1. CaCuFeP2 (space group I-4m2): MACE-MPA-0 (machine-learned potential) (remark: not the ground state) cell volume (Z = 2) 153.0 Å³, volume per atom 15.30 Å³
2. rhombohedral perovskite CoLaO₃: r2SCAN cell volume (hexagonal axes, 30 atoms) 330.3 Å³, volume per atom 11.01 Å³
3. hexagonal AcRbTe₂ (space group P6₃/mmc): r2SCAN cell volume 352.8 Å³, number of formula units Z 2, volume per atom 44.10 Å³
4. YZrZn4 (space group Pmmm): r2SCAN cell volume 109.9 Å³, number of formula units Z 1